DFT results

formula  symmetry  system  functional  r²SCAN adsorption energy of CO [eV]
MnP-type palladium monogermanide  Pnma, #62  (010) surface, slab: large  DFT (r2SCAN)  -0.773